nickel palladium copper antimonide (NiPdCuSb) [#216] by r2SCAN => average Bader volume per Ni atom 12.3 Å3, average Bader volume per Pd atom 16.0 Å3, average Bader volume per Cu atom 11.7 Å3, average Bader volume per Sb atom 17.8 Å3
intermetallic MgZrZn<sub>6</sub> [#38] by r2SCAN => average Bader volume per Mg atom 6.1 Å3, average Bader volume per Zr atom 15.7 Å3, average Bader volume per Zn atom 17.7 Å3
intermetallic Nd<sub>2</sub>Fe<sub>15</sub>Al<sub>2</sub> [#166] by r2SCAN => average Bader volume per Nd atom 18.7 Å3, average Bader volume per Fe atom 14.3 Å3, average Bader volume per Al atom 10.7 Å3
Mo2Rh9Zn [P4/mmm] by r2SCAN => average Bader volume per Mo atom 12.3 Å3, average Bader volume per Rh atom 14.6 Å3, average Bader volume per Zn atom 10.8 Å3